Simulation summary

r2SCAN and r2SCAN+rVV10 gives defect chalcopyrite HgIn2Te4 (remark: signs depend on the cell's orientation) an electro-optical coefficient r41 of -7.84 pm/V, an electro-optical coefficient r63 of -6.79 pm/V, an electro-optical coefficient r51 of 1.07 pm/V and an electro-optical coefficient r13 of 0.87 pm/V.
r2SCAN and r2SCAN+rVV10 gives InSe3 [P1, triclinic] (remark: signs depend on the cell's orientation) an electro-optical coefficient r11 of 5.25 pm/V, an electro-optical coefficient r22 of -4.04 pm/V, an electro-optical coefficient r21 of -3.93 pm/V, an electro-optical coefficient r42 of 3.81 pm/V, an electro-optical coefficient r32 of -3.68 pm/V and an electro-optical coefficient r23 of 3.46 pm/V.
r2SCAN and r2SCAN+rVV10 predicts that C5H8LiNO4 [P1, triclinic] (remark: signs depend on the cell's orientation) has an electro-optical coefficient r22 of 2.07 pm/V, an electro-optical coefficient r32 of -1.16 pm/V, an electro-optical coefficient r31 of -1.14 pm/V, an electro-optical coefficient r63 of 0.98 pm/V, an electro-optical coefficient r11 of 0.81 pm/V and an electro-optical coefficient r21 of 0.67 pm/V.
r2SCAN gives Pb3Zr2TiO9 [Cm, monoclinic] (remark: signs depend on the cell's orientation) an electro-optical coefficient r13 of 2.57 pm/V, an electro-optical coefficient r51 of 1.59 pm/V, an electro-optical coefficient r62 of 1.56 pm/V and an electro-optical coefficient r21 of 0.71 pm/V.
r2SCAN and r2SCAN+rVV10 gives Ba2YInS5 [Cmc2_1, orthorhombic] (remark: signs depend on the cell's orientation) an electro-optical coefficient r13 of 1.65 pm/V, an electro-optical coefficient r51 of 1.64 pm/V, an electro-optical coefficient r23 of -0.81 pm/V, an electro-optical coefficient r42 of -0.63 pm/V and an electro-optical coefficient r33 of -0.29 pm/V.
r2SCAN predicts that SrZnOTe [P6_3mc, hexagonal] (remark: signs depend on the cell's orientation) has an electro-optical coefficient r33 of 2.84 pm/V, an electro-optical coefficient r51 of 1.14 pm/V and an electro-optical coefficient r13 of 0.65 pm/V.
r2SCAN and r2SCAN+rVV10 predicts that Cu3TaTe2Se2 [Cmm2] (remark: signs depend on the cell's orientation) has an electro-optical coefficient r51 of -1.60 pm/V, an electro-optical coefficient r13 of -1.20 pm/V, an electro-optical coefficient r33 of 0.94 pm/V, an electro-optical coefficient r23 of 0.56 pm/V and an electro-optical coefficient r42 of 0.41 pm/V.